DFT results

| Crystal | Space group | Case | Functional | sub-direct-gap refractive index at 589 nm calculated with the HSE06 hybrid functional | 589 nm birefringence with the HSE06 hybrid functional (if the photon energy is less than the direct gap) |
|---|---|---|---|---|---|
| CuPN2 | I-42d | wavelength: 589 | HSE06 with independent particles, at 589 nm | 2.30 | 0.015 |